Calculated properties

rhombohedral NdAl3(BO3)4 by HSE06, on the structure from r2SCANh, of the electrons alone, at long wavelengths => index of refraction calculated with HSE06 1.748, HSE06 birefringence 0.073 [experiment: refractive index = 1.79 (huntite, in the basal plane)]